Calculated properties

According to HSE06 hybrid DFT, B4As3P (P-43m) has a conventional cell volume (Z = 1) of 104.2 Å³.
According to HSE06 hybrid DFT, BaC4O4 (I4/mcm) has a conventional cell volume (36 atoms) of 509.4 Å³ and a volume per atom of 14.15 Å³.